{"formula": "La2Au3Zn5", "sg": "No. 72", "xc": "DFT (r2SCAN)", "real part of the dielectric function at 633 nm": -9.6, "dielectric loss factor ε″ at 633 nm wavelength": 12}
{"formula": "Sr3In4Al2", "sg": "No. 12", "xc": "DFT (r2SCAN)", "real part of the dielectric function at 633 nm": 2.5, "dielectric loss factor ε″ at 633 nm wavelength": 29}
{"formula": "TmAgPb", "sg": "No. 189", "xc": "DFT (r2SCAN)", "real part of the dielectric function at 633 nm": 11, "dielectric loss factor ε″ at 633 nm wavelength": 21}
{"formula": "ScZrFeCo", "sg": "No. 99", "xc": "DFT (r2SCAN)", "real part of the dielectric function at 633 nm": 0.81, "dielectric loss factor ε″ at 633 nm wavelength": 21}